Computed values

According to r2SCAN meta-GGA, Hf2CoRh (space group P4/mmm) has a reflectance (λ = 450 nm) of 46 %, a reflectance (λ = 550 nm) of 43 %, a reflectance (λ = 633 nm) of 45 % and a reflectance (λ = 650 nm) of 44 %. According to r2SCAN meta-GGA, strontium copper phosphide (Sr2Cu6P3) (space group P-62m, no. 189) has a reflectance (λ = 450 nm) of 44 %, a reflectance (λ = 550 nm) of 37 %, a reflectance (λ = 633 nm) of 43 % and a reflectance (λ = 650 nm) of 42 %. At the r2SCAN meta-GGA level, Ca2Cu3Zn2 intermetallic (space group C2/m, no. 12) shows a reflectance (λ = 450 nm) of 48 %, a reflectance (λ = 550 nm) of 64 %, a reflectance (λ = 633 nm) of 71 % and a reflectance (λ = 650 nm) of 73 %. At the r2SCAN meta-GGA level, BaPdInGa (space group R3m) shows a reflectance (λ = 450 nm) of 28 %, a reflectance (λ = 550 nm) of 55 %, a reflectance (λ = 633 nm) of 62 % and a reflectance (λ = 650 nm) of 61 %. According to r2SCAN meta-GGA, radium lanthanum iridium oxide (Ra2LaIrO6) (space group Fm-3m, no. 225) has a reflectance (λ = 450 nm) of 25 %, a reflectance (λ = 550 nm) of 18 %, a reflectance (λ = 633 nm) of 17 % and a reflectance (λ = 650 nm) of 16 %. At the r2SCAN meta-GGA level, Sc8CP3Se3 (space group R-3m) shows a reflectance (λ = 450 nm) of 34 %, a reflectance (λ = 550 nm) of 25 %, a reflectance (λ = 633 nm) of 24 % and a reflectance (λ = 650 nm) of 24 %. According to r2SCAN meta-GGA, Ba2Mg6In intermetallic (space group C2/m, no. 12) has a reflectance (λ = 450 nm) of 64 %, a reflectance (λ = 550 nm) of 65 %, a reflectance (λ = 633 nm) of 66 % and a reflectance (λ = 650 nm) of 66 %. At the r2SCAN meta-GGA level, Hf6ZnAl2 (space group P-62m) shows a reflectance (λ = 450 nm) of 50 %, a reflectance (λ = 550 nm) of 58 %, a reflectance (λ = 633 nm) of 58 % and a reflectance (λ = 650 nm) of 59 %. According to r2SCAN meta-GGA, TaCoIrCu (space group F-43m) has a reflectance (λ = 450 nm) of 46 %, a reflectance (λ = 550 nm) of 52 %, a reflectance (λ = 633 nm) of 52 % and a reflectance (λ = 650 nm) of 52 %. At the r2SCAN meta-GGA level, Mg6Pd5Sn intermetallic (space group Immm, no. 71) shows a reflectance (λ = 450 nm) of 59 %, a reflectance (λ = 550 nm) of 67 %, a reflectance (λ = 633 nm) of 71 % and a reflectance (λ = 650 nm) of 71 %. According to r2SCAN meta-GGA, Mg3In4 (space group Cmmm) has a reflectance (λ = 450 nm) of 84 %, a reflectance (λ = 550 nm) of 84 %, a reflectance (λ = 633 nm) of 83 % and a reflectance (λ = 650 nm) of 84 %. According to r2SCAN meta-GGA, Ta4NbW4 (space group I4/mmm) has a reflectance (λ = 450 nm) of 51 %, a reflectance (λ = 550 nm) of 53 %, a reflectance (λ = 633 nm) of 55 % and a reflectance (λ = 650 nm) of 55 %. At the r2SCAN meta-GGA level, Li4Yb(BO3)2 (space group Pnnm) shows a reflectance (λ = 450 nm) of 7 %, a reflectance (λ = 550 nm) of 9 %, a reflectance (λ = 633 nm) of 9 % and a reflectance (λ = 650 nm) of 10 %. At the r2SCAN meta-GGA level, ordered ZrNiCuIn0.5Al0.5 (space group P-4m2, no. 115) shows a reflectance (λ = 450 nm) of 45 %, a reflectance (λ = 550 nm) of 40 %, a reflectance (λ = 633 nm) of 45 % and a reflectance (λ = 650 nm) of 46 %. At the r2SCAN meta-GGA level, CoPd3Pt4 intermetallic (space group I4/mmm, no. 139) shows a reflectance (λ = 450 nm) of 67 %, a reflectance (λ = 550 nm) of 71 %, a reflectance (λ = 633 nm) of 74 % and a reflectance (λ = 650 nm) of 74 %. At the r2SCAN meta-GGA level, BaAuZn intermetallic (space group C2/m, no. 12) shows a reflectance (λ = 450 nm) of 53 %, a reflectance (λ = 550 nm) of 55 %, a reflectance (λ = 633 nm) of 58 % and a reflectance (λ = 650 nm) of 58 %. According to r2SCAN meta-GGA, Sr3Au3Al2 intermetallic (space group Cmcm, no. 63) has a reflectance (λ = 450 nm) of 53 %, a reflectance (λ = 550 nm) of 58 %, a reflectance (λ = 633 nm) of 64 % and a reflectance (λ = 650 nm) of 64 %. At the r2SCAN meta-GGA level, zirconium antimonide (Zr2Sb) (space group C2/m, no. 12) shows a reflectance (λ = 450 nm) of 50 %, a reflectance (λ = 550 nm) of 52 %, a reflectance (λ = 633 nm) of 52 % and a reflectance (λ = 650 nm) of 52 %. According to r2SCAN+rVV10, lanthanum scandium telluride (La4ScTe5) (space group R-3m, no. 166) has a reflectance (λ = 450 nm) of 14 %, a reflectance (λ = 550 nm) of 18 %, a reflectance (λ = 633 nm) of 24 % and a reflectance (λ = 650 nm) of 25 %. According to r2SCAN meta-GGA, Sr3In2Sn (space group Cmmm) has a reflectance (λ = 450 nm) of 58 %, a reflectance (λ = 550 nm) of 51 %, a reflectance (λ = 633 nm) of 66 % and a reflectance (λ = 650 nm) of 67 %. According to r2SCAN meta-GGA, BaAuZn2 intermetallic (space group Cmcm, no. 63) has a reflectance (λ = 450 nm) of 52 %, a reflectance (λ = 550 nm) of 57 %, a reflectance (λ = 633 nm) of 61 % and a reflectance (λ = 650 nm) of 62 %. According to r2SCAN meta-GGA, Y3GeN2 (space group P63/mmc) has a reflectance (λ = 450 nm) of 34 %, a reflectance (λ = 550 nm) of 52 %, a reflectance (λ = 633 nm) of 54 % and a reflectance (λ = 650 nm) of 54 %. According to r2SCAN+rVV10, calcium lanthanum telluride (CaLaTe2) (space group P4/mmm, no. 123) has a reflectance (λ = 450 nm) of 19 %, a reflectance (λ = 550 nm) of 11 %, a reflectance (λ = 633 nm) of 10 % and a reflectance (λ = 650 nm) of 11 %. At the r2SCAN meta-GGA level, Ag2Au3F6 (space group R-3c) shows a reflectance (λ = 450 nm) of 19 %, a reflectance (λ = 550 nm) of 16 %, a reflectance (λ = 633 nm) of 13 % and a reflectance (λ = 650 nm) of 12 %.